Computed values

At the r²SCAN+rVV10 level, a-C₅₁H₃₁Si₁₈ (ρ = 1.798 g/cm³) (remark: a learned potential made the glass) shows an isotropic pressure of 0.2 GPa.

At the r²SCAN+rVV10 level, a-C₅₇H₂₅Si₁₈ (ρ = 2.700 g/cm³) (remark: a learned potential made the glass; the glass is under strong stress) shows an isotropic pressure of 14.5 GPa.